First-principles data

Fd-3m Ge(110) on P-4m2 Ga2AsP(112) [zincblende (110)], fit 2 by r²SCAN+rVV10 (remark: not checked against measurements) -> hole barrier from the film into the substrate 0.75 eV